Simulation summary

hexagonal tungsten sulfoselenide [P$\bar{6}$m2], carriers: holes / PBEsol, with HSE06's band energies / hole momentum relaxation time: 190 fs / magnitude of the Seebeck coefficient at a hole concentration of 10¹⁸ cm⁻³ in that model: 390 μV K⁻¹